Simulation summary

r2SCAN meta-GGA run on BaAu4Sn6 [No. 187] finished: per-atom electron population of the occupied Sn(5p) states = 2.6, occupied Sn 5p band center relative to the Fermi level = -3.62 eV
r2SCAN meta-GGA run on Sc5Mg2Ni2Pd [P4/mbm] finished: per-atom electron population of the occupied Sc(3d) states = 1.9, occupied Sc 3d band center relative to the Fermi level = -1.66 eV, per-atom electron population of the occupied Ni(3d) states = 8.9, occupied Ni 3d band center relative to the Fermi level = -2.28 eV, per-atom electron population of the occupied Pd(4d) states = 9.3, occupied Pd 4d band center relative to the Fermi level = -3.67 eV
r2SCAN meta-GGA run on Ti12Ga3Ge [No. 47] finished: per-atom electron population of the occupied Ge(4s) states = 1.4, occupied Ge 4s band center relative to the Fermi level = -9.40 eV, per-atom electron population of the occupied Ge(4p) states = 3.4, occupied Ge 4p band center relative to the Fermi level = -3.33 eV
r2SCAN meta-GGA run on YAgF4 [No. 123] finished: per-atom electron population of the occupied Ag(4d) states = 10, centroid of the occupied Ag 4d PDOS (E_VBM = 0) = -0.46 eV, per-atom electron population of the occupied Y(4d) states = 0.9, centroid of the occupied Y 4d PDOS (E_VBM = 0) = -4.73 eV, per-atom electron population of the occupied F(2p) states = 5.6, centroid of the occupied F 2p PDOS (E_VBM = 0) = -3.93 eV